Simulation summary

Within r2SCAN+rVV10, C11H14N4O5 (P-1) is found to have a volume of the unit cell (68 atoms) of 573.9 Å³.
Within PBEsol+SOC, AuGaTe2 (I-42d) is found to have a volume of the unit cell (16 atoms) of 471.0 Å³.
Within PET-OMAD-S (machine-learned potential), BaBe2N2 (I4/mcm) is found to have a volume of the unit cell of 264.7 Å³ and a number of formula units Z of 4.
Within r2SCAN, Ca2RhAuN (P4/mmm) is found to have a volume of the unit cell of 94.50 Å³ and a number of formula units Z of 1.
CoNi2Zn2P2S2 (Amm2) was studied in r2SCAN+rVV10, where its volume of the unit cell equals 547.2 Å³, its number of formula units Z equals 4 and its volume per atom equals 15.20 Å³.
LiMgGa3As4 (P63mc) was studied in HSE06+D3, where its volume of the unit cell equals 376.4 Å³, its number of formula units Z equals 2 and its volume per atom equals 20.91 Å³.
Ba2SrPbO5 (P-42m) was studied in r2SCAN, where its volume of the unit cell (Z = 1) equals 182.4 Å³.
LiAg3 (Pm-3m) was studied in LDA, where its volume of the unit cell (Z = 1) equals 61.66 Å³.
CaLa2ZrO6 (R-3) was studied in HSE06, where its volume of the unit cell (hexagonal axes) equals 447.1 Å³, its number of atoms in the cell equals 30 and its volume per atom equals 14.90 Å³.
Mn2CrTaO6 (R3) was studied in PBE+U, where its volume of the unit cell (hexagonal axes) equals 350.4 Å³ and its number of atoms in the cell equals 30.
Nb4Co4Ga2SbAs (I-4) was studied in HSE06, where its volume of the unit cell equals 371.6 Å³, its number of atoms in the cell equals 24 and its volume per atom equals 15.48 Å³.
Within rMS-RPBEl, Ir2Pt7 (P-31m) is found to have a volume of the unit cell of 132.7 Å³, a number of atoms in the cell of 9 and a volume per atom of 14.74 Å³.
Within r2SCAN, Fe6SiP2 (P-6) is found to have a volume of the unit cell (9 atoms) of 100.7 Å³.
Within MACE-MPA-0 (machine-learned potential), Ti2Pt2SiGe (P-4m2) is found to have a volume of the unit cell of 105.3 Å³ and a number of formula units Z of 1.
TaPt2 (I4/mmm) was studied in TM, where its volume of the unit cell equals 95.85 Å³, its number of formula units Z equals 2 and its volume per atom equals 15.97 Å³.
Zn8BN (P3m1) was studied in r2SCAN, where its volume of the unit cell (Z = 1) equals 145.0 Å³.